DFT results

Formula	Symmetry	Functional	Result
ScVO4	P2/c	PET-MAD-S 1.6+D3(BJ) (machine-learned potential)	cell volume V 121.4 Å³; number of formula units Z 2
BaCaO2	P63/mmc	DFT-PBEsol	cell volume V (8 atoms) 132.0 Å³; volume per atom 16.49 Å³